* B₄Ga₃LaO₁₂ [R32, No. 155]: r²SCAN principal EFG component V_zz at the La site -8.79 ×10²¹ V/m², EFG asymmetry (La) 0.00, magnitude of e²qQ/h at the La site 43.8 MHz, highest-frequency La NQR line 9.39 MHz, principal EFG component V_zz at the Ga site 1.13 ×10²¹ V/m², EFG asymmetry (Ga) 0.79
* Ba2AlNbO6 [Fm-3m], Si on Al's site: r2SCAN with HSE06 band edges (remark: further charges may be stable) number of unpaired electrons in the +1 charge state 0.00, number of unpaired electrons in the 0 charge state 1
* Sc3ZrSn2C2 [P3m1]: r²SCAN unscreened Drude plasma frequency ħω_p 4.14 eV, lowest bare plasma energy over all polarisations 1.09 eV, position of the lowest plasmon resonance 14.49 eV, solar energy absorption of an opaque layer 47 %, daylight transmittance of a 10 nm film 29 %, spectral width of the hyperbolic regime 0.15 eV
* Au₂CaMg₅ [Immm, No. 71]: r²SCAN electronic DOS at the Fermi energy 0.43 per eV per atom
* non-crystalline Ti₀.₃₇Si₀.₃₃Nb₀.₃O₂.₁₅: r2SCAN+rVV10 (remark: a learned potential made the glass; this method failed its lab check; its conductivities tend to be low) κ_AF at 300 K 0.848 W/(m K), D_th at 300 K 0.405 mm²/s
* AlCoGaO₄ [P4₁22, No. 91]: r2SCAN+U volume 10 A^3/atom
* orthorhombic CsO₄Re: r²SCAN specific heat at constant volume at 298 K 0.300 kJ/(kg K)
* CaAg2In2 [C2/m]: r²SCAN ρ × λ (worst axis) 16.7 ×10⁻¹⁶ Ω m²